Calculated properties

At the r2SCAN level, the Ti-Mo-Ru compound TiMoRu<sub>2</sub> in P4/mmm (ε<sub>biax</sub> = -1.6% in the (100) plane) shows a volume of 14 Å³/atom.
At the HSE06 level, L12 TiPd<sub>3</sub> in Pm-3m (uniaxial strain ε = -2.4% along [111]) shows a theoretical band gap of 0.0 eV.